Calculated properties

| formula | symmetry | theory | result |
|---|---|---|---|
| orthorhombic RbLiY2O4 | No. 63 | r2SCAN meta-GGA | cell volume 465.9 Å³; number of formula units Z 4 |
| tetragonal CuNi4Al5 | No. 123 | r2SCAN meta-GGA | cell volume 119.6 Å³; number of atoms in the cell 10; volume per atom 11.96 Å³ |